Simulation summary

Compound  Theory  Remark  Total spin moment [μB per formula unit]
thortveitite-type Mn$_2$P$_2$O$_7$  r2SCAN+rVV10  in its own antiferromagnetic order  0.00